Calculated properties

Crystal, Space group, Theory, Result
BaHgS2, "Pmc21, No. 26", r²SCAN+rVV10, unit cell volume 451.5 Å³; number of atoms in the cell 16; volume per atom 28.22 Å³
CeK2SrTe4, "P2/m, No. 10", r²SCAN+rVV10, unit cell volume (Z = 1) 302.0 Å³; volume per atom 37.75 Å³
GaMn2Ta, "P4/mmm, No. 123", r2SCAN, unit cell volume (4 atoms) 57.44 Å³
LuPbPd, "P-62m, No. 189", r2SCAN, unit cell volume (9 atoms) 195.7 Å³
SrU(BO3)2, R-3, r²SCAN+U, "unit cell volume (hexagonal axes, Z = 3) 404.1 Å³"
AuCs5Se2, "P4/nmm, No. 129", r²SCAN+rVV10, unit cell volume (Z = 2) 731.0 Å³
O6RbTaTe, "Imma, No. 74", r2SCAN, unit cell volume 544.0 Å³; number of atoms in the cell 36; volume per atom 15.11 Å³
SbTe2, "C2/m, No. 12", r²SCAN+rVV10, unit cell volume (Z = 4) 399.4 Å³
AgCo7CuSn3, "Imm2, No. 44", MACE-MPA-0 (machine-learned potential), unit cell volume (24 atoms) 331.0 Å³
Ge6La2Pt, "Amm2, No. 38", r2SCAN, unit cell volume 398.9 Å³; number of atoms in the cell 18; volume per atom 22.16 Å³
In3NaP2Se2, "P-4m2, No. 115", PBEsol+D3(BJ), unit cell volume 214.2 Å³; number of atoms in the cell 8
As2EuRh, "Pnma, No. 62", PBE+U, unit cell volume 349.4 Å³; number of formula units Z 4; volume per atom 21.84 Å³